DFT results

Formula & Space group & System & Functional & Remark & Maximum PF/τ at 300 K [×10¹⁰ W/(m K² s)] & Maximum PF/τ at 600 K [×10¹⁰ W/(m K² s)] & Maximum PF/τ at 900 K [×10¹⁰ W/(m K² s)] \\
\hline
PbSbF$_{7}$ & #2 & p-type carriers & r2SCAN + SOC & The holes are so heavy that they may hop rather than move in bands, which the calculation assumes & 5.5 & 8.3 & 12 \\